- Ba₂La₂Cu₂Ti₂O₁₁ in P4/mmm: r²SCAN+U unit-cell volume 246.0 Å³, number of formula units Z 1
- Sc₄InAlN₆ in Cm: PET-OMAD-S (machine-learned potential) unit-cell volume (24 atoms) 262.3 Å³, volume per atom 10.93 Å³
- bismuth sulfide in P2₁/m: DFT-PBEsol unit-cell volume (10 atoms) 280.4 Å³, volume per atom 28.04 Å³
- Na₂Mn₂S₃ in C2/c: DFT (r2SCAN) unit-cell volume 1183 Å³, number of formula units Z 8
- Ti5Ge2C3 in R-3m: DFT-PBE unit-cell volume (hexagonal axes) 384.3 Å³, number of formula units Z 3
- MoAl₂ in I4/mmm: DFT (r2SCAN) unit-cell volume 91.07 Å³, number of atoms in the cell 6
- Sr₂W₂N₅ in C2/m: hybrid DFT (HSE06) unit-cell volume 279.4 Å³, number of formula units Z 2, volume per atom 15.52 Å³
- Mo₂SSeTe₂ in P3m1: rev-vdW-DF2 unit-cell volume 131.6 Å³, number of formula units Z 1, volume per atom 21.94 Å³
- low-temperature 2H-barium manganite: hybrid DFT (HSE06) unit-cell volume (Z = 6) 414.3 Å³
- PtNiGe₂ in Pmn2₁: optB88-vdW unit-cell volume 125.6 Å³, number of formula units Z 2
- Ru₃ZnSi₂ in P4/mmm: DFT-PBEsol unit-cell volume 75.61 Å³, number of formula units Z 1
- ordered Ta₁.₅Nb₁.₅W in Pmmm: DFT-PBEsol unit-cell volume (8 atoms) 136.0 Å³